First-principles data

[r²SCAN] La2TeO6 [P321]: unit-cell volume (Z = 3) = 419.6 Å³
[vdW-DF-cx] Ni-Au compound NiAu4 [I4/mmm]: cell volume V (Z = 2) = 161.1 Å³
[PET-MAD-S 1.6 (machine-learned potential)] KC2N2Br [C2/m]: volume of the unit cell = 294.9 Å³, number of atoms in the cell = 12
[GGA-PBEsol] In2PbCl6 [R3]: volume of the unit cell (hexagonal axes, Z = 3) = 766.8 Å³, volume per atom = 28.40 Å³
[r²SCAN] hafnium tantalum boride HfTaB2 [Pmmn]: cell volume V (8 atoms) = 96.08 Å³
[HSE] diamond-cubic germanium [Fd-3m]: cell volume V = 183.5 Å³, number of atoms in the cell = 8
[PET-OMAD-S (machine-learned potential)] Si2GeSn [Pmm2]: unit-cell volume (8 atoms) = 190.5 Å³
[PET-OMat-S (machine-learned potential)] mercury antimonide HgSb [Pbca]: unit cell volume = 511.2 Å³, number of formula units Z = 8